## Co2 Hf3 Sc2 (C2/m, #12)
r2SCAN results
magnetic moment: 0.00 μB/formula unit

## Ag3 As1 Se3 (R3c, #161)
r2SCAN results
magnetic moment per formula unit: 0.00 μB

## Au1 Ga1 Hf1 O3 (P21/c, #14)
r2SCAN results
total magnetic moment per formula unit: 0.00 μB

## Rh1 Ru1 Zr4 (I422, #97)
r2SCAN results
total spin moment: 0.00 μB per formula unit

## Al1 Cu2 Se3 (Cc, #9)
r2SCAN results
magnetic moment: 0.00 μB/formula unit

## CrCo2In (Fm-3m)
r2SCAN results
remark: other calculations of this phase find no net moment
net magnetic moment: 3.51 μB/formula unit

## CsCl-type RhIn
r2SCAN results
total spin moment per formula unit: 0.00 μB

## Zr4CrZn3 (P4/mmm)
r2SCAN results
net magnetisation per formula unit: 1.55 μ_B